Simulation summary

DFT (LDA) run on B20 CoSi in P2₁3, compare: mixture finished: volume V calculated within the local density approximation (LDA) = 10.29 Å3/atom, LDA-calculated formation enthalpy ΔHf at 0 K = -0.770 eV atom⁻¹; vs experiment: formation enthalpy -100.4 kJ/mol (298 K)